compound & space group & theory & remark & result \\
\hline
KNa2SnF8 & P2/m & hybrid DFT (HSE06) & - & magnitude of the largest F magnetic moment within atomic spheres 0.48 μB \\
FeP6Rh & C2/m, #12 & hybrid DFT (HSE06) & - & magnitude of the largest Fe magnetic moment within atomic spheres 1.15 μB \\
K2O4Os & C2/m, #12 & hybrid DFT (HSE06) & - & magnitude of the largest Os magnetic moment within atomic spheres 0.71 μB; magnitude of the largest O magnetic moment within atomic spheres 0.18 μB \\
H2O5Pa2Rb3 & I4/mmm, #139 & hybrid DFT (HSE06) & - & magnitude of the largest Pa magnetic moment within atomic spheres 0.39 μB \\
CaCrLaO6Ti & Pc, #7 & hybrid DFT (HSE06) & - & magnitude of the largest Cr magnetic moment within atomic spheres 2.41 μB \\
O4Pd2Pr & I4_1/a, #88 & hybrid DFT (HSE06) & 4f moments left out & magnitude of the largest Pd magnetic moment within atomic spheres 0.33 μB \\
Cs2Co(SO4)2·6H2O Tutton's salt & - & hybrid DFT (HSE06) & - & magnitude of the largest Co magnetic moment within atomic spheres 2.66 μB \\
InUCl6 & R-3 & hybrid DFT (HSE06) & - & magnitude of the largest U magnetic moment within atomic spheres 1.08 μB \\
Sr2Ir2O7 & Imma & hybrid DFT (HSE06) & - & magnitude of the largest Ir magnetic moment within atomic spheres 0.88 μB; magnitude of the largest O magnetic moment within atomic spheres 0.23 μB \\
Br4MgMn & P2/m, #10 & hybrid DFT (HSE06) & - & magnitude of the largest Mn magnetic moment within atomic spheres 4.56 μB \\
CsCu2F4 & I4_1/a, #88 & hybrid DFT (HSE06) & - & magnitude of the largest Cu magnetic moment within atomic spheres 0.42 μB \\
NbP2O7 & Pca21 & hybrid DFT (HSE06) & - & magnitude of the largest Nb magnetic moment within atomic spheres 0.48 μB \\
CuLi4O6W & C2, #5 & hybrid DFT (HSE06) & - & magnitude of the largest Cu magnetic moment within atomic spheres 0.74 μB \\
O12Pm6Tc & R-3, #148 & hybrid DFT (HSE06) & 4f moments left out & magnitude of the largest Tc magnetic moment within atomic spheres 0.58 μB \\
Cl5H11N3V & Pnma, #62 & hybrid DFT (HSE06) & - & magnitude of the largest V magnetic moment within atomic spheres 1.62 μB \\
AgB2O16S4 & P-1, #2 & hybrid DFT (HSE06) & - & magnitude of the largest Ag magnetic moment within atomic spheres 0.60 μB \\
BiCr2O8Sb & Cmmm, #65 & hybrid DFT (HSE06) & - & magnitude of the largest Cr magnetic moment within atomic spheres 2.46 μB \\
Br2I4NaU & C2, #5 & hybrid DFT (HSE06) & - & magnitude of the largest U magnetic moment within atomic spheres 1.28 μB \\
Cu4Ge4Ti3 & Immm, #71 & hybrid DFT (HSE06) & - & magnitude of the largest Ti magnetic moment within atomic spheres 0.54 μB \\
BaLaMn2O6 & P4/mmm, #123 & hybrid DFT (HSE06) & - & magnitude of the largest Mn magnetic moment within atomic spheres 3.16 μB \\
Co2Cs3F9Pb & P-3m1, #164 & hybrid DFT (HSE06) & - & magnitude of the largest Co magnetic moment within atomic spheres 2.66 μB \\
LaMnO6SnSr & P1, #1 & hybrid DFT (HSE06) & - & magnitude of the largest Mn magnetic moment within atomic spheres 3.33 μB \\
AgCuO2 & I4_122, #98 & hybrid DFT (HSE06) & - & magnitude of the largest Cu magnetic moment within atomic spheres 0.69 μB; magnitude of the largest Ag magnetic moment within atomic spheres 0.43 μB; magnitude of the largest O magnetic moment within atomic spheres 0.25 μB \\